Computed values

Calculations on Er4GaS2 (Cmcm) with DFT-PBEsol yield a ρ(300 K) for 8 nm × 8 nm wire of 69.2 μΩ·cm.